Simulation summary

Crystal & Symmetry & System & Theory & Remark & Result & experiment \\
\hline
Ca$_{7}$NbSi$_{2}$N$_{9}$ & P2$_{1}$/m, #11 & (010)-oriented surface, outermost layer a half-occupied layer of Ca, subsurface Ca, a half-occupied layer of Ca and 2 N & r²SCAN & The ionisation energy lies outside the usual range, so it may be wrong & E$_{CBM}$ − E$_{SS}$ (lowest unoccupied surface state) 2.07 eV; directionally averaged tensile surface stress -0.2 N/m & - \\
Ru$_{15}$InB$_{24}$ & P3m1, #156 & - & r²SCAN & - & bulk modulus B$_{0}$ 295 GPa & - \\
amorphous Al73Nb27 oxide & - & - & r2SCAN+rVV10 & a learned potential made the glass & mass density 3.79 g/cc & - \\
C$_{9}$H$_{6}$N$_{12}$S$_{4}$Zn$_{4}$ & R3m, #160 & - & r2SCAN+rVV10 & - & H 1s electron count per atom (filled states) 0.7; occupied H 1s band center relative to the valence band maximum -7.54 eV; S 3p electron count per atom (filled states) 4.6; occupied S 3p band center relative to the valence band maximum -1.85 eV & - \\
MgHgSn2P4 & I-4 & - & r2SCAN and r2SCAN+rVV10 & - & ε$_{s}$ 13.8 & - \\
Au$_{2}$GeP$_{2}$ & C2/m, #12 & - & r²SCAN & - & mean atoms-in-molecules (AIM) basin volume for Au 22.1 Å3; mean atoms-in-molecules (AIM) basin volume for Ge 17.3 Å3; mean atoms-in-molecules (AIM) basin volume for P 17.8 Å3 & - \\
CrMoF$_{6}$ & R$\bar{3}$, #148 & - & r2SCAN+U and HSE06 & - & max. polar LO freq. 681 cm⁻¹ & - \\
Ca$_{5}$Sn$_{3}$H & Fmmm, #69 & $\mathrm{Cd_{Ca}}$ (4-fold site), 1 in every 20 substituted & HSE & - & electronic DOS in a window of about ±0.4 eV centered on the Fermi energy 0.311 states/eV per atom & - \\
AlNbCN & P3m1, #156 & - & r²SCAN & - & enthalpy of formation -0.60 eV per atom & - \\
CaAu$_{2}$Si & Cmcm, #63 & - & r²SCAN & - & free-carrier plasma energy without interband screening 3.84 eV; smallest eigenvalue of the unscreened plasma frequency tensor 3.61 eV; energy of the lowest-lying plasmon 12.70 eV; solar absorptance α$_{s}$ (opaque) 46 %; luminous transmittance of a 10 nm thick film 31 %; spectral width of the indefinite-permittivity range 0.00 eV & - \\
Ni2In-type CaH$_{2}$ & - & - & r²SCAN & - & E above hull 61 meV per atom; energy of cohesion 2.86 eV per atom; ρ 2.10 g/cc & CaH2 (Pnma): cohesive energy 2.75 eV per atom, density 1.902 g/cm³ (298 K) \\
TaPd$_{12}$Ga$_{3}$ & P4/mmm, #123 & - & r²SCAN & - & Ta 5d partial density of states at the Fermi level per eV per Ta atom 0.36; Pd 4d partial density of states at the Fermi level per eV per Pd atom 0.53; Ga 4s partial density of states at the Fermi level per eV per Ga atom 0.14; Ga 4p partial density of states at the Fermi level per eV per Ga atom 0.17 & - \\